Simulation summary

r²SCAN+rVV10 shifted to the HSE06 gap predicts that monoclinic Sc₂YTl₃Te₆ [C2/m, #12] has a refractive index at 589 nm nearly normal to the ab plane of 3.80, a refractive index for 589 nm light polarised parallel to the b-axis of 3.84 and a refractive index for 589 nm light polarised at an angle of 7° to the a-axis of 3.84.
r²SCAN+rVV10 shifted to the HSE06 gap predicts that Na2H4TeO6 [C2/c] has a refractive index for 589 nm light polarised parallel to the b-axis of 1.63, a refractive index for 589 nm light polarised at an angle of 20° to the a-axis of 1.64 and a refractive index at 589 nm at 15° to the c axis of 1.67.
r²SCAN+U+rVV10 shifted to the HSE06 gap predicts that trigonal VScRbBr₆ [P3̄1c, #163] has a n(E ⊥ c) at 589 nm of 1.86 and a refractive index n in the crystallographic c direction at λ = 589 nm of 1.81.
r²SCAN+U+rVV10 shifted to the HSE06 gap predicts that monoclinic V₂OF₇ [Cm, #8] has a refractive index for 589 nm light polarised at an angle of 13° to the a-axis of 1.56, a refractive index at 589 nm at 33° to the c axis of 1.69 and a refractive index for 589 nm light polarised parallel to the b-axis of 1.70.
r²SCAN+rVV10 shifted to the HSE06 gap predicts that orthorhombic PdTl₂Br₃Cl [Amm2, #38] has a n (E ∥ a, λ = 589 nm) of 2.05, a refractive index for 589 nm light polarised parallel to the b-axis of 2.30 and a refractive index n in the crystallographic c direction at λ = 589 nm of 2.29.
r²SCAN+rVV10 shifted to the HSE06 gap predicts that monoclinic SbOF [P2₁/m, #11] has a refractive index for 589 nm light polarised at an angle of 13° to the a-axis of 1.88, a refractive index at 589 nm at 14° to the c axis of 1.95 and a refractive index for 589 nm light polarised parallel to the b-axis of 2.14.
r²SCAN+U+rVV10 shifted to the HSE06 gap predicts that triclinic TiK₂RbCl₆ [P1, #1] has a n(589 nm) at 68° from the b axis of 1.66, a refractive index at 589 nm at 26° to the c axis of 1.67 and a refractive index for 589 nm light polarised at an angle of 27° to the a-axis of 1.68.
r²SCAN shifted to the HSE06 gap predicts that rhombohedral Nb₃NpRb₂O₁₂ [R3̄m, #166] has a n(E ⊥ c) at 589 nm of 2.22 and a refractive index n in the crystallographic c direction at λ = 589 nm of 2.17.
r²SCAN+U shifted to the HSE06 gap predicts that triclinic Cr₂NiCsO₈ [P1̄, #2] has a refractive index at 589 nm at 35° to the c axis of 2.17, a n(589 nm) at 48° from the b axis of 2.44 and a refractive index for 589 nm light polarised at an angle of 6° to the a-axis of 2.75.
r²SCAN+rVV10 shifted to the HSE06 gap gives C4H8N3O3P [P21] a refractive index for 589 nm light polarised at an angle of 35° to the a-axis of 1.59, a refractive index for 589 nm light polarised parallel to the b-axis of 1.80 and a refractive index at 589 nm at 40° to the c axis of 1.83.
r²SCAN+rVV10 shifted to the HSE06 gap gives CsPdHBr6 [P-1] a refractive index at 589 nm at 37° to the c axis of 2.59, a refractive index at 589 nm at 53° to the c axis of 2.73 and a refractive index for 589 nm light polarised at an angle of 23° to the a-axis of 3.62.
r²SCAN+rVV10 shifted to the HSE06 gap predicts that orthorhombic C₉H₈N₂O₇ [Fdd2, #43] has a n (E ∥ a, λ = 589 nm) of 1.67, a refractive index for 589 nm light polarised parallel to the b-axis of 1.72 and a refractive index n in the crystallographic c direction at λ = 589 nm of 1.60.